First-principles data

- copper(I) tetrabromoaluminate (space group P-42c), magnesium replacing aluminum, in equilibrium with the phases into which the crystal would decompose: r2SCAN+rVV10 with HSE06 band edges (remark: further charges may be stable) formation energy with Fermi level in mid gap 0.37 eV
- Nb12GaSn3 (space group Pmmm): r2SCAN meta-GGA permittivity at 633 nm (ε1) 1.6, permittivity at 633 nm (ε2) 26